DFT results

According to HSE06, Ba8Cu12La4O27 (C2/m) has a maximum absolute local magnetic moment on Cu (atomic-sphere integration) of 0.68 Bohr magnetons.